Ba4LaRu3O12 (C2/m, No. 12)
functional: r2SCAN
rms atomic displacement of barium per Cartesian direction at 298 K: 0.104 Å
rms atomic displacement of lanthanum per Cartesian direction at 298 K: 0.073 Å
rms atomic displacement of ruthenium per Cartesian direction at 298 K: 0.069 Å
rms atomic displacement of oxygen per Cartesian direction at 298 K: 0.111 Å

SrMn2As2 (I4/mmm), at 600 K
functional: r2SCAN
median free path ℓ of the phonons that carry heat: 4.9 nm
median phonon group velocity (heat-carrying modes): 2.0 km/s
median lifetime of heat-carrying phonons: 2.4 ps

AgCuCdSiTe4 (I-4, No. 82), Au replacing Cd, 1-in-5 replacement
functional: r2SCAN
lattice parameter a: 6.243 Å
unit-cell parameter c: 12.07 Å
mean dopant-site bond length (CN = 4): 2.755 Å
change in cell volume per atom: -0.939 %

CoFeTa4O12 (Cmmm, No. 65), temperature: 600 K
functional: r²SCAN+U
frequency ω at which the normalized cumulative κL of 100 nm grains reaches 50%: 88 cm⁻¹
frequency ω at which the normalized cumulative κL of 100 nm grains reaches 90%: 331 cm⁻¹

La6IrSe3S2 (C2/m, No. 12)
functional: r²SCAN+rVV10
n(Se 4p) per atom summed over filled states: 4.5
centroid of the occupied Se 4p PDOS (EF = 0): -4.16 eV
n(S 3p) per atom summed over filled states: 4.5
centroid of the occupied S 3p PDOS (EF = 0): -4.59 eV

ordered AgSn0.5Ge0.5Br3 (R3, No. 146)
functional: r²SCAN+rVV10
calculated energy gap: 2.49 eV

Pb/ZnTe(001) Schottky contact
functional: r2SCAN
interface energy per unit area: 0.32 J/m2

amorphous La0.51Ti0.49O1.745
functional: r²SCAN+rVV10
remark: a learned potential made the glass
dens.: 5.26 g/cm3

V2Ir5Pt (Amm2), 193Ir Mössbauer spectrum
functional: r2SCAN
mean isomer shift δ with respect to metallic iridium: 0.58 mm/s

K2Li2ZrSe4 (C2/m)
functional: PBEsol
lowest optical-branch frequency at the BZ center (negative for an imaginary mode): 61.09 cm⁻¹

Mg2PbS3 (P-3m1)
functional: PBEsol
bulk modulus B0: 71 GPa

NiRhTeO6 (P42nm), at 600 K
functional: r²SCAN+U
frequency ω at which the normalized cumulative κL of 100 nm grains reaches 50%: 115 cm⁻¹
frequency ω at which the normalized cumulative κL of 100 nm grains reaches 90%: 228 cm⁻¹